First-principles data

hybrid DFT (HSE06) predicts that monoclinic KPt₂InS₆ (C2/m) has a calculated least direct gap of 2.73 eV. DD-r2SCANH with spin-orbit coupling predicts that tetragonal PbLa₂Se₄ (I4̄2d) has an excess of the least direct gap over the band gap by DD-r2SCANH of 0.04 eV. an independent-particle absorption spectrum (r2SCAN+rVV10, shifted to HSE06's gap) predicts that trigonal Sn₂(BO₃)Br (P321) (gap: HSE06, wavelength: 589, thickness: 500) has a Abbe number of 13.0. RPBE gives trigonal ordered Mg₀.₅Cd₀.₅S (P3m1) a volume of 26 Å³ per atom. MEAM (force field) gives beta-PdCu (uniaxial strain ε = -1% along [110]) a lowest optical phonon at the zone centre (negative if imaginary) of 172.8 cm⁻¹. DFT (PBEsol) gives cubic YRhBi (F4̄3m) a logarithmic mean energy of the phonons that couple of 12.1 meV, a London penetration depth without defects of 58 nm, a coherence length without defects of 302 nm, a spread of the superconducting gap over the Fermi surface of 14 % and a product of λ and the phonons' mean square energy of 98 meV². r2SCAN+rVV10 predicts that tetragonal LiInI₄ (I4̄) has an energy of formation of -0.9 eV per atom. hybrid DFT (HSE06) predicts that rhombohedral Rb₂SiAs₂F₁₂ (R3̄) has a calculated least direct gap of 7.75 eV. Boltzmann equation in PET-MAD, on a structure that the potential relaxed and DFT didn't predicts that monoclinic Rb₂Cu₂ZrSe₄ (C2/m) (temperature: 300) has a mean lattice thermal conductivity at 300 K by the Boltzmann equation in a learned potential of 1.26 W/(m K), a lattice thermal conductivity in its best direction at 300 K by the Boltzmann equation in a learned potential of 1.66 W/(m K), a lattice thermal conductivity in its worst direction at 300 K by the Boltzmann equation in a learned potential of 0.78 W/(m K), a ratio of the best direction's lattice thermal conductivity to the worst's at 300 K by the Boltzmann equation in a learned potential of 2.14, a mean lattice thermal conductivity with one isotope of each element at 300 K by the Boltzmann equation in a learned potential of 1.26 W/(m K) and a mean width of the phonons, as a share of their frequency, at 300 K by the Boltzmann equation in a learned potential of 4.8 %. r2SCAN+rVV10 gives GeBr2 (P-3m1) a density of 4.43 g/cm³ and a cohesive energy of 2.89 eV/atom. r2SCAN, of the electrons alone, at long wavelengths predicts that rhombohedral SrGa₂Sb₂O₇ (R32) has a refractive index of 1.854 and a birefringence of 0.149. PET-OMAD-S (machine-learned potential) gives AlB2-type LuB₂ a lowest optical phonon at the zone centre (negative if imaginary) of 236.8 cm⁻¹.